Computed values

* magnesium metasilicate in R$\bar{3}$c: HSE06@PBE theoretical E$_g$^dir 5.774 eV [measured: MgSiO3 (enstatite, Pbca): band gap = 8.8 eV (300 K, normal-incidence specular reflectance)]